DFT results

1. RuPtGaAl (Pmmm): r2SCAN unscreened plasma energy of free electrons 4.73 eV, least unscreened plasma energy over polarisations 4.42 eV, lowest plasmon 19.87 eV, sunlight absorbed by an opaque piece 49 %, daylight through a 10 nm film 24 %, width of hyperbolic range 0.00 eV
2. Nb₆GaSn (Amm2): r2SCAN unscreened plasma energy of free electrons 2.95 eV, least unscreened plasma energy over polarisations 2.33 eV, lowest plasmon 19.89 eV, plasmonic quality −ε1/ε2 at 633 nm 0.00, sunlight absorbed by an opaque piece 40 %, daylight through a 10 nm film 19 %
3. YCoB (P4/nmm): r²SCAN+rVV10 unscreened plasma energy of free electrons 3.90 eV, least unscreened plasma energy over polarisations 3.74 eV, lowest plasmon 7.78 eV, sunlight absorbed by an opaque piece 49 %, daylight through a 10 nm film 33 %, width of hyperbolic range 0.00 eV
4. MnIrBr₆ (P3̄1m): r²SCAN+U+rVV10 unscreened plasma energy of free electrons 1.37 eV, least unscreened plasma energy over polarisations 1.00 eV, lowest plasmon 1.07 eV, width of clear window above plasmon 0.47 eV, sunlight absorbed by an opaque piece 84 %, daylight through a 10 nm film 90 %
5. ScZrB₂₄ (R3̄m): r2SCAN unscreened plasma energy of free electrons 5.23 eV, least unscreened plasma energy over polarisations 4.75 eV, lowest plasmon 1.76 eV, width of clear window above plasmon 0.00 eV, sunlight absorbed by an opaque piece 47 %, daylight through a 10 nm film 55 %
6. Ti₄GeSiC₂ (P6̄m2): r2SCAN unscreened plasma energy of free electrons 4.43 eV, least unscreened plasma energy over polarisations 3.43 eV, lowest plasmon 17.40 eV, sunlight absorbed by an opaque piece 47 %, daylight through a 10 nm film 25 %, width of hyperbolic range 0.00 eV
7. Ba₂AgIrO₆ (Fm3̄m): r2SCAN unscreened plasma energy of free electrons 2.85 eV, lowest plasmon 3.30 eV, width of clear window above plasmon 0.00 eV, sunlight absorbed by an opaque piece 68 %, daylight through a 10 nm film 60 %, mean interband ε2 from 800 to 2500 nm 4.9
8. AuSe (gold monoselenide) (C2/c): r2SCAN unscreened plasma energy of free electrons 4.88 eV, least unscreened plasma energy over polarisations 2.01 eV, lowest plasmon 11.72 eV, sunlight absorbed by an opaque piece 51 %, width of hyperbolic range 1.78 eV